Simulation summary

At the r²SCAN level, Y$_5$Pt$_3$ (P6$_3$/mcm) shows a unit cell volume of 382.6 Å³ and a number of formula units Z of 2. According to r²SCAN, Mn$_5$AgGe$_4$ (Pbcm) has a unit-cell volume (80 atoms) of 1199 Å³. At the GGA-PBEsol level, PbCdSn$_2$SeS$_3$ (Cm) shows a unit cell volume (16 atoms) of 384.2 Å³. At the optB88-vdW level, Nb$_2$ZrVB$_3$ (Cm) shows a volume of the unit cell (14 atoms) of 192.3 Å³ and a volume per atom of 13.73 Å³. According to r²SCAN, blue gold (AuIn$_2$) has a volume of the unit cell (Z = 4) of 285.0 Å³ and a volume per atom of 23.75 Å³. According to r²SCAN, Y$_3$B$_2$ (Immm) has a volume of the unit cell (Z = 2) of 214.7 Å³. According to r²SCAN, Li2WN2 (P63/mmc) has a volume of the unit cell of 87.10 Å³, a number of formula units Z of 2 and a volume per atom of 8.710 Å³. According to r2SCAN+rVV10, Sc4P3Te (R-3m) has a unit cell volume (hexagonal axes, 24 atoms) of 483.1 Å³. At the PET-OMAD-S (machine-learned potential) level, Pb3Zn3SSe5 (P3m1) shows a unit-cell volume (Z = 1) of 335.5 Å³. At the PET-MAD-S 1.6+D3(BJ) (machine-learned potential) level, RaAg2SiSe4 (I222) (remark: doubtful) shows a volume of the conventional unit cell of 432.3 Å³, a number of formula units Z of 2 and a volume per atom of 27.02 Å³. At the GGA-PBE level, Ga$_4$Al$_4$NP$_7$ (Cm) shows a volume of the unit cell of 624.8 Å³ and a number of formula units Z of 2. According to PET-OMat-S (machine-learned potential), Al$_4$Ga$_3$N$_5$As$_2$ (R3m) has a cell volume V (hexagonal axes) of 590.7 Å³ and a number of atoms in the cell of 42. At the HISS level, TiNb$_3$B$_4$ (Cm) shows a cell volume (Z = 2) of 175.4 Å³. At the mBEEF level, ordered MgS$_{0.5}$Se$_{0.5}$ (R$\bar{3}$m) shows a unit cell volume (hexagonal axes, 12 atoms) of 225.6 Å³. According to SevenNet-0 (machine-learned potential), Cu$_3$Li (Pm$\bar{3}$m) has a unit cell volume (4 atoms) of 47.51 Å³ and a volume per atom of 11.88 Å³. At the r2SCAN+rVV10 level, Tl$_2$Ca$_3$(CN$_2$)$_4$ (P$\bar{3}$m1) shows a unit-cell volume of 273.7 Å³ and a number of formula units Z of 1. According to MACE-MPA-0 (machine-learned potential), Pb$_2$CdTe$_3$ (P$\bar{3}$m1) has a unit cell volume of 198.1 Å³, a number of atoms in the cell of 6 and a volume per atom of 33.02 Å³. At the PET-MAD-S 1.6 (machine-learned potential) level, Cs$_2$SiCl$_6$ (Fm$\bar{3}$m) shows a volume of the conventional unit cell (Z = 4) of 1086 Å³ and a volume per atom of 30.18 Å³. At the r²SCAN level, K$_2$Ba$_2$O$_3$ (R$\bar{3}$m) shows a unit cell volume (hexagonal axes) of 449.2 Å³, a number of formula units Z of 3 and a volume per atom of 21.39 Å³. According to GGA-PBEsol, Hf$_2$AuB$_2$ (Cmmm) has a volume of the unit cell (10 atoms) of 134.5 Å³. At the MACE-MPA-0 (machine-learned potential) level, anti-Ruddlesden-Popper Sr$_4$Sb$_2$O (I4/mmm) shows a unit cell volume of 433.5 Å³ and a number of atoms in the cell of 14. At the SCAN+rVV10 level, TaSe$_2$H (R3m) shows a unit cell volume (hexagonal axes, Z = 3) of 203.5 Å³ and a volume per atom of 16.96 Å³. According to r²SCAN, CdHgSTe (P3m1) has a volume of the unit cell of 121.2 Å³ and a number of atoms in the cell of 4. According to r²SCAN, YSc$_4$GaN$_6$ (Cmmm) has a volume of the unit cell of 281.5 Å³ and a number of formula units Z of 2. At the PET-OMat-S (machine-learned potential) level, TaNb$_3$ (Fm$\bar{3}$m) shows a cell volume V of 292.6 Å³ and a number of formula units Z of 4. At the PET-OMat-S (machine-learned potential) level, CoIrRu16 (C2/m) shows a volume of the conventional unit cell (36 atoms) of 492.8 Å³ and a volume per atom of 13.69 Å³. At the r2SCAN+U level, TmYCr$_2$O$_8$ (F222) shows a unit cell volume (Z = 4) of 619.2 Å³ and a volume per atom of 12.90 Å³. At the r²SCAN level, Hf2BBi (P63/mmc) shows a unit-cell volume (8 atoms) of 153.7 Å³. At the PET-OMAD-S+D3(BJ) (machine-learned potential) level, C$_4$MnNO$_5$ (C2/c) shows a volume of the unit cell (44 atoms) of 663.5 Å³. According to GGA-PBE, CuAlHf$_2$O$_6$ (R3) has a volume of the conventional unit cell (hexagonal axes, 30 atoms) of 338.5 Å³ and a volume per atom of 11.28 Å³. According to SOGGA, RbTlO2 (R3m) has a unit cell volume (hexagonal axes) of 199.3 Å³, a number of formula units Z of 3 and a volume per atom of 16.61 Å³. According to r²SCAN, ZrO$_2$ (C2/m) has a conventional cell volume of 356.5 Å³, a number of formula units Z of 8 and a volume per atom of 14.85 Å³.